DFT results

CsKGeSe2S (space group C2/m) by r²SCAN+rVV10 => cell volume per atom 32.4 A^3/atom